First-principles data

* orthorhombic TaMnNiPt [Pmmm]: r2SCAN magnetic moment 1.9 μB per formula unit
* triclinic Ag2Bi2O3 [P1]: r2SCAN+rVV10 magnetic moment 0.00 μB/formula unit
* cubic MgZrF6 [Fm-3m]: HSEsol magnetic moment 0.00 μB per formula unit
* TiFeRu2 [Fm-3m]: r2SCAN (remark: the magnetic order is undecided) total magnetic moment 4.14 μB/formula unit
* LaPtN [P42/mmc]: r2SCAN magnetic moment per formula unit 0.00 μB
* Ca3N2 [P-3m1]: r2SCAN total magnetic moment 0.00 μB per formula unit
* Zn5Ga10Ge5As6P14 [P1]: r2SCAN net magnetic moment 0.00 μB per formula unit
* trigonal Mn2Sb2O5 [P-3m1]: optB88-vdW (remark: another spin order may be lower) total magnetic moment 9.97 μB/formula unit
* CsSbTeO6 [Imma]: r2SCAN+rVV10 magnetic moment per formula unit 0.00 μB
* tetragonal CuFeSe2 [P-42m]: PBE (remark: in its own antiferromagnetic order) total moment μ_tot 0.00 μB per formula unit
* Hg2NbVO6 [P1]: optB88-vdW magnetic moment 0.00 μB/formula unit
* hexagonal MoFeSn [P6_3/mmc]: PBEsol total magnetization per formula unit 0.00 μ_B
* cubic Mn2TiGe [Fm-3m]: r2SCAN magnetic moment 4.81 μB per formula unit
* rhombohedral CoSi [R-3m]: r2SCAN+SOC (remark: another spin order may be lower) total magnetic moment 0.89 μB per formula unit
* MnPd12Pt3 [P4/mmm]: r2SCAN net magnetic moment 8.98 μB per formula unit
* trigonal ScVBr6 [P-31m]: optB88-vdW (remark: another spin order may be lower) magnetic moment 2.0 μB/formula unit
* cubic CaLa3N4 [Pm-3m]: r2SCAN net magnetic moment 1.0 μB/formula unit
* cubic Mg4As2Se [Fd-3m]: r2SCAN magnetic moment per formula unit 0.00 μB
* orthorhombic LaPdGe [Pnma]: r2SCAN magnetic moment 0.00 μB/formula unit
* tetragonal Rh6Ir3Au [P4/mmm]: PBEsol net moment 0.00 μB/formula unit
* La3Ir4Si4 [Immm]: PBE net moment 0.00 μB/formula unit
* orthorhombic LiAgMgTe2 [Pmc2_1]: r2SCAN+rVV10 total spin moment 0.00 μB per formula unit
* triclinic Bi2Ni2O5 [P-1]: r2SCAN+U+rVV10 total magnetic moment 0.00 μB per formula unit
* tetragonal Au7Cd [I4/mmm]: r2SCAN magnetic moment 0.00 μB/formula unit